First-principles data

Task: estimate the rev-vdW-DF2 result for Bi4As4Se8TeS3 in Pm.
Answer: unit cell volume (20 atoms) 514.7 Å³

Q: What does WC give for Ga6AlP4As3 in R3m?
A: The unit cell volume (hexagonal axes, 42 atoms) is 907.9 Å³.

Task: estimate the PBEsol result for Ta3WS6 in R3.
Answer: unit cell volume (hexagonal axes, Z = 3) 513.4 Å³

Task: estimate the RPBE result for Au.
Answer: unit cell volume 74.04 Å³, number of atoms in the cell 4 and volume per atom 18.51 Å³